monoclinic KZr(HPO4)(PO4) [P2/c, No. 13], vacancy on the K sublattice, 2e site (0, 0.02, 0.25)
functional: r2SCAN with HSE06 band edges
remark: further charges may be stable
(0/−) CTL above the VBM: 1.75 eV
(0/−) CTL below the CBM: 4.43 eV

HgCd2S3 [Cc], S on Hg's site
functional: DFT-HSE06
remark: further charges may be stable
(2+/+) CTL above the VBM: 0.11 eV
(2+/+) CTL below the CBM: 1.41 eV
(+/0) CTL above the VBM: 0.80 eV
(+/0) CTL below the CBM: 0.72 eV

monoclinic lithium rhenium oxide Li5ReO6 [C2/m, No. 12], Tb substituting for Li, 4g (0, 0.32, 0)
functional: r2SCAN with HSE06 band edges
remark: further charges may be stable; 4f levels left out
(2+/+) CTL above the VBM: 2.49 eV
(2+/+) CTL below the CBM: 1.11 eV

monoclinic HfO2 [P2_1/c, No. 14], Si substituting for Hf neighboring Zr substituting for Hf
functional: DFT-HSE06
(+/0) CTL above the VBM: 0.70 eV
(+/0) CTL below the CBM: 4.98 eV
(0/−) CTL above the VBM: 4.72 eV
(0/−) CTL below the CBM: 0.97 eV

AgAlTe2 [I-42d], Te on Al's site
functional: DFT-HSE06
remark: further charges may be stable
(+/0) CTL above the VBM: 0.59 eV
(+/0) CTL below the CBM: 1.52 eV
(0/−) CTL above the VBM: 0.88 eV
(0/−) CTL below the CBM: 1.23 eV
(−/3−) CTL above the VBM: 1.84 eV
(−/3−) CTL below the CBM: 0.27 eV

diamond cubic Si [Fd-3m], Au on Si's site next to Sb on Si's site
functional: DFT-r2SCAN
(+/0) CTL above the VBM: 0.07 eV
(0/−) CTL above the VBM: 0.57 eV

orthorhombic silver bismuth indium sulfide AgBi2InS5 [Cmc2_1, No. 36], N substituting for S, Wyckoff site 4a, x = 0, y = 0.15, z = 0.92
functional: r2SCAN with HSE06 band edges
remark: further charges may be stable
(+/−) CTL above the VBM: 0.42 eV
(+/−) CTL below the CBM: 1.44 eV

tetragonal WOBr4 [I4, No. 79], Tb substituting for W
functional: DD-RSH-CAM
remark: further charges may be stable; 4f levels left out
(0/−) CTL above the VBM: 0.22 eV
(0/−) CTL below the CBM: 2.05 eV
(−/2−) CTL above the VBM: 1.99 eV
(−/2−) CTL below the CBM: 0.29 eV
(2−/3−) CTL above the VBM: 2.22 eV
(2−/3−) CTL below the CBM: 0.06 eV

triclinic Sr3Ge2B6O16 [P-1, No. 2], F substituting for O, 2i position, fractional coordinates 0.19, 0.32, 0.99
functional: DFT-HSE06
(+/−) CTL above the VBM: 4.75 eV
(+/−) CTL below the CBM: 1.86 eV

YNiSb [F-43m], Sn on Sb's site
functional: DFT-HSE06
(0/−) CTL above the VBM: 0.02 eV
(0/−) CTL below the CBM: 0.42 eV

calcite-type ScBO3 [R-3c], interstitial O
functional: DFT-HSE06
(+/0) CTL above the VBM: 0.91 eV
(+/0) CTL below the CBM: 5.39 eV
(0/2−) CTL above the VBM: 2.72 eV
(0/2−) CTL below the CBM: 3.58 eV

alpha-KHF2 [I4/mcm], H vacancy
functional: DFT-HSE06
(+/0) CTL above the VBM: 1.38 eV
(+/0) CTL below the CBM: 8.02 eV
(0/−) CTL above the VBM: 3.62 eV
(0/−) CTL below the CBM: 5.78 eV

3R-MoSe2 [R3m, No. 160], Mo antisite on the Se site, Wyckoff site 3a, x = 0, y = 0, z = 0.42
functional: r2SCAN+rVV10 with HSE06 band edges
(+/0) CTL above the VBM: 0.25 eV
(+/0) CTL below the CBM: 1.16 eV
(0/−) CTL above the VBM: 0.68 eV
(0/−) CTL below the CBM: 0.72 eV

rhombohedral RbSn2(PO4)3 [R-3, No. 148], Ni substituting for Sn, 6c position, (x, y, z) = (0, 0, 0.15)
functional: DD-RSH-CAM
(−/2−) CTL above the VBM: 3.93 eV
(−/2−) CTL below the CBM: 4.39 eV
(2−/4−) CTL above the VBM: 7.88 eV
(2−/4−) CTL below the CBM: 0.43 eV

orthorhombic strontium yttrium oxide SrY2O4 [Cmcm, No. 63], vacancy on the O sublattice, 4c position, (x, y, z) = (0, 0.45, 0.25)
functional: DD-RSH-CAM
remark: further charges may be stable
(2+/+) CTL above the VBM: 3.85 eV
(2+/+) CTL below the CBM: 2.32 eV
(+/0) CTL above the VBM: 5.40 eV
(+/0) CTL below the CBM: 0.77 eV

tetragonal KNaSmTaO5 [P4/nmm, No. 129], vacancy on the Na sublattice
functional: DD-RSH-CAM
remark: 4f levels left out
(3+/2+) CTL above the VBM: 1.55 eV
(3+/2+) CTL below the CBM: 5.37 eV

rutile SnO2, P substituting for O
functional: r2SCAN with HSE06 band edges
remark: further charges may be stable
(+/0) CTL above the VBM: 2.69 eV
(+/0) CTL below the CBM: 0.15 eV

tetragonal BeCN2 [I-4m2, No. 119], Li interstitial
functional: r2SCAN with HSE06 band edges
remark: further charges may be stable
(+/0) CTL above the VBM: 3.09 eV
(+/0) CTL below the CBM: 1.92 eV

stannite CuZn2GaSe4 [I-42m], F on Se's site
functional: r2SCAN with HSE06 band edges
(+/−) CTL above the VBM: 1.32 eV
(+/−) CTL below the CBM: 0.48 eV

monoclinic Tl4SiS4 [Cc, No. 9], Br substituting for S, Wyckoff site 4a, x = 0.35, y = 0.35, z = 0.63
functional: r2SCAN+rVV10 with HSE06 band edges
(+/−) CTL above the VBM: 1.81 eV
(+/−) CTL below the CBM: 0.64 eV

orthorhombic strontium yttrium aluminum telluride Sr2YAlTe5 [Cmc2_1, No. 36], Mg substituting for Al
functional: DFT-HSE06
remark: further charges may be stable
(+/−) CTL above the VBM: 0.19 eV
(+/−) CTL below the CBM: 1.57 eV

tetragonal ordered Mg0.25Hg0.25Cd0.5S [I-42m, No. 121], vacancy on the S sublattice
functional: r2SCAN+rVV10 with HSE06 band edges
(2+/0) CTL above the VBM: 1.00 eV
(2+/0) CTL below the CBM: 1.21 eV

rhombohedral lanthanum magnesium nickel oxide La2MgNiO6 [R-3, No. 148], N substituting for O
functional: r2SCAN with HSE06 band edges
(2+/+) CTL above the VBM: 1.28 eV
(2+/+) CTL below the CBM: 1.40 eV
(+/0) CTL above the VBM: 1.28 eV
(+/0) CTL below the CBM: 1.39 eV

AgBi2Se3Cl [P21/m], Cl vacancy
functional: DD-RSH-CAM
(+/0) CTL above the VBM: 1.17 eV
(+/0) CTL below the CBM: 0.00 eV

BaZr(BO3)2 [R-3], K on Ba's site
functional: DD-RSH-CAM
remark: further charges may be stable
(0/−) CTL above the VBM: 1.81 eV
(0/−) CTL below the CBM: 6.36 eV

amorphous Al42.86O42.86N14.29, vacancy on the O site, averaged over sites
functional: DFT-r2SCAN
remark: the same calculation in HSE06 failed its lab check in oxides; a learned potential made the glass
(2+/+) CTL above the VBM: 2.66 eV
(+/0) CTL above the VBM: 1.93 eV
(0/−) CTL above the VBM: 3.98 eV
(−/2−) CTL above the VBM: 3.99 eV
(2+/0) CTL above the VBM: 2.29 eV
(0/2−) CTL above the VBM: 3.98 eV

BaAu2O4 [I41/a], interstitial Ba
functional: DFT-HSE06
remark: further charges may be stable
(2+/0) CTL above the VBM: 1.48 eV
(2+/0) CTL below the CBM: 1.62 eV

triclinic Bi2S6O21 [P-1, No. 2], Sn substituting for Bi, 2i position, fractional coordinates 0.09, 0.09, 0.27
functional: r2SCAN+rVV10 with HSE06 band edges
(+/−) CTL above the VBM: 2.38 eV
(+/−) CTL below the CBM: 3.64 eV

amorphous La18.18Hf18.18O63.64, Cu interstitial, averaged over sites
functional: DFT-r2SCAN
remark: the same calculation in HSE06 failed its lab check; a learned potential made the glass
(3+/2+) CTL above the VBM: 0.28 eV
(2+/+) CTL above the VBM: 1.07 eV
(+/0) CTL above the VBM: 3.86 eV
(0/−) CTL above the VBM: 2.93 eV
(+/−) CTL above the VBM: 3.39 eV

α-ZrI2, Se substituting for I, 2e site (0.95, 0.25, 0.65)
functional: r2SCAN+rVV10 with HSE06 band edges
(0/−) CTL above the VBM: 0.58 eV
(0/−) CTL below the CBM: 0.08 eV

sulvanite-type Cu3VTe4 [P-43m], F on Te's site
functional: r2SCAN+rVV10 with HSE06 band edges
(+/0) CTL above the VBM: 0.36 eV
(+/0) CTL below the CBM: 0.74 eV
(0/−) CTL above the VBM: 0.74 eV
(0/−) CTL below the CBM: 0.36 eV

monoclinic Hg2P3Cl [C2/c, No. 15], S substituting for Cl
functional: r2SCAN with HSE06 band edges
(+/−) CTL above the VBM: 0.69 eV
(+/−) CTL below the CBM: 1.06 eV